We ran HSE06 on AlWReO8 (space group #156) and found that its computed band gap E_g is 4.56 eV.
When HfTiMnIn (space group #99) is calculated with r²SCAN, the average Mn spin magnetic moment within the atomic sphere is 2.60 μB.